PtCd3 in I4/mmm / PBEsol with the coupling to phonons / Sommerfeld constant γ: 3.60 mJ/(mol K²)
half-Heusler CuCdSb / PBEsol with the coupling to phonons / Sommerfeld constant γ: 2.76 mJ/(mol K²)